DFT results

According to GGA-PBEsol, MnS2 (Pa-3, cubic) has a cell volume V (12 atoms) of 160.7 Å³ and a volume per atom of 13.39 Å³.
According to r2SCAN meta-GGA, Y3PdZn2Al3 (P-62m) has a unit cell volume (Z = 1) of 180.5 Å³.
According to r2SCAN meta-GGA, Cd2SiO4 (Pbam, orthorhombic) has a cell volume V (Z = 2) of 150.8 Å³ and a volume per atom of 10.77 Å³.
According to GGA-PBEsol, Fe2Co9Cu (P4/mmm) has a volume of the unit cell of 127.2 Å³ and a number of atoms in the cell of 12.
According to HSEsol, Ti4Pd2Si3Ge (Amm2) has a volume of the unit cell of 289.9 Å³ and a number of formula units Z of 2.
At the vdW-DF-cx level, CaSrSe2S2 (Pnc2, orthorhombic) shows a cell volume V of 287.3 Å³, a number of formula units Z of 2 and a volume per atom of 23.94 Å³.
At the Hartree-Fock level, KTe (P63/mmc, hexagonal) shows a unit cell volume (8 atoms) of 393.0 Å³.
According to r²SCAN+rVV10, AgTe3I (Pma2, orthorhombic) has a unit cell volume (Z = 2) of 347.3 Å³ and a volume per atom of 34.73 Å³.
At the r2SCAN meta-GGA level, TiWCN (R3m) shows a unit-cell volume (hexagonal axes, 12 atoms) of 120.6 Å³ and a volume per atom of 10.05 Å³.
According to GGA-PBE, C54 TiSi2 has a unit-cell volume of 339.9 Å³, a number of formula units Z of 8 and a volume per atom of 14.16 Å³.
At the MACE-MPA-0 (machine-learned potential) level, AgLaOTe (P3m1, trigonal) shows a volume of the conventional unit cell of 103.8 Å³ and a number of formula units Z of 1.
According to r²SCAN+rVV10, AgK2I (R-3m, rhombohedral) has a volume of the unit cell (hexagonal axes, 12 atoms) of 499.3 Å³.
According to r²SCAN+rVV10, Cs2BrCl (P4/mmm, tetragonal) has a volume of the conventional unit cell (4 atoms) of 145.4 Å³.
According to GGA-PBEsol, SnZnCdSe4 (I-4, tetragonal) has a unit-cell volume of 369.3 Å³ and a number of atoms in the cell of 14.
According to HSE06 hybrid DFT, Li3MoSe3F3 (R3) has a unit cell volume (hexagonal axes) of 505.8 Å³, a number of formula units Z of 3 and a volume per atom of 16.86 Å³.
According to r2SCAN meta-GGA, Hf12MgN6S12 (P-31m, trigonal) has a unit cell volume (31 atoms) of 528.2 Å³ and a volume per atom of 17.04 Å³.
According to DFT-LDA, Nb8CN5 (C222, orthorhombic) has a unit cell volume (Z = 2) of 325.1 Å³.
According to GFN1-xTB (tight binding), B5SbAs4 (R3m) has a unit cell volume (hexagonal axes) of 411.3 Å³ and a number of atoms in the cell of 30.
According to r2SCAN meta-GGA, AuCu2Pt2 (Cmmm, orthorhombic) has a unit cell volume of 145.5 Å³, a number of formula units Z of 2 and a volume per atom of 14.55 Å³.
According to EAM (force field), Cu2PdAg5Fe (Fmm2, orthorhombic) has a volume of the unit cell (36 atoms) of 551.6 Å³.
According to r2SCAN meta-GGA, Zn3Au4Ba2Ge (P-4m2, tetragonal) has a unit-cell volume of 225.9 Å³ and a number of formula units Z of 1.
At the r2SCAN meta-GGA level, SmPt3Si (P4mm) shows a unit cell volume (Z = 1) of 90.00 Å³.
At the r²SCAN+rVV10 level, TiKO3 (P4mm, tetragonal) shows a conventional cell volume (Z = 1) of 72.93 Å³.
At the GFN1-xTB (tight binding) level, GeSi2N4 (Imma) shows a volume of the conventional unit cell of 263.8 Å³ and a number of formula units Z of 4.